Ag2CdGeTe3Se (Cm) / r2SCAN / unit-cell volume: 491.2 Å³ / number of atoms in the cell: 16 / volume per atom: 30.70 Å³
monoclinic SnInCl5 (P2_1) / HSEsol / unit cell volume: 432.2 Å³ / number of formula units Z: 2